Sr2CuZn3 in Fmmm
functional: DFT-r2SCAN
mean Bader charge on strontium atoms: 1.35 e
mean Bader charge on copper atoms: -0.77 e
mean Bader charge on zinc atoms: -0.64 e

wurtzite-stannite Cu2CdSnS4, substitutional Sb impurity at the Sn site
functional: r²SCAN with HSE06 band edges
(+1/0) defect level above the top of the valence band: 0.68 eV
(+1/0) defect level below the bottom of the conduction band: 0.45 eV
(0/−1) defect level above the top of the valence band: 0.75 eV
(0/−1) defect level below the bottom of the conduction band: 0.38 eV

GaBrI2 in Cm, #8
functional: PET-OMAD-S+D3(BJ) (machine-learned potential)
lowest q = 0 optical phonon frequency ν_opt (minus sign if imaginary): 34.34 1/cm

BiCuMo2O8 in P1, #1
functional: DFT-r2SCAN
remark: signs depend on the cell's orientation
piezoelectric matrix element e21 (stress-charge form): -0.37 C/m²
piezoelectric matrix element e22 (stress-charge form): -0.11 C/m²
piezoelectric matrix element e23 (stress-charge form): -0.53 C/m²
piezoelectric matrix element e24 (stress-charge form): -0.26 C/m²
piezoelectric matrix element e25 (stress-charge form): -0.21 C/m²
piezoelectric matrix element e26 (stress-charge form): -0.33 C/m²

CoNi6Sb in P4/mmm, #123
functional: DFT-PBEsol
magnetic moment per atom: 0.5 μB per atom

TiSiTe3 in R-3, #148
functional: r²SCAN+rVV10
magnetic moment per atom: 0.0 μB per atom

La4PdAg3 in Pmm2, #25
functional: DFT-r2SCAN
smallest silver–silver separation d_min: 2.97 Å
distance between the nearest palladium and silver atoms: 2.99 Å
distance between the nearest lanthanum and palladium atoms: 3.02 Å
distance between the nearest lanthanum and silver atoms: 3.14 Å

BaMgS2 in Pmmn, #59
functional: r²SCAN+rVV10
max. phonon frequency: 390 1/cm
highest long-wavelength LO phonon frequency ω_LO: 390 1/cm
average phonon frequency ⟨ω⟩: 189 1/cm
Θ_D from the first moment of the phonon DOS: 363 K
widest phononic band gap: 0 1/cm
vibrational zero-point energy: 35.2 meV per atom

Sc2MoIr5B2 in P4/mbm, #127
functional: DFT-r2SCAN
ρλ along the worst axis: 48.2 ×10⁻¹⁶ Ω m²

ordered Mg0.2Cd0.8Se0.2S0.8 in I-4, #82
functional: DFT-PBEsol
enthalpy of formation: -0.8 eV per atom

K7AuH5 in Cmcm, #63
functional: r²SCAN+rVV10
ω_p: 1.75 eV
RMS Fermi velocity: 3.13 ×10⁵ m/s
resistivity–mean free path product (ρλ): 54.6 ×10⁻¹⁶ Ω m²
lowest free-carrier plasma energy: 0.48 eV
maximum plasma energy ħω_p: 2.23 eV
product of bulk resistivity and mean free path (ρ_0λ) along the optimal axis: 31.6 ×10⁻¹⁶ Ω m²

CdSnO3 in R3c, #161
functional: DFT-r2SCAN
lowest q = 0 optical phonon frequency ν_opt (minus sign if imaginary): 94.33 1/cm
direction-averaged lattice contribution to the thermal conductivity at 300 K: 7.459 W/m-K
lattice contribution to the thermal conductivity normal to the c axis at 300 K: 7.588 W/m-K